First-principles data

half-Heusler YPdSb (F-43m) was studied in optB86b-vdW, where its conventional cell volume equals 281.9 Å³ and its number of atoms in the cell equals 12.

Within Stillinger-Weber (force field), hexagonal Cd$_{3}$SeTe$_{2}$ (P6$_{3}$mc) is found to have a conventional cell volume (Z = 2) of 381.6 Å³.